First-principles data

layered perovskite NiK2F4
functional: r2SCAN+U
bulk over shear modulus: 2.05
longitudinal sound speed: 5.18 km/s
transverse sound speed: 2.81 km/s
mean sound speed: 3.14 km/s
Debye temperature: 379 K
minimum lattice thermal conductivity: 0.99 W/(m K)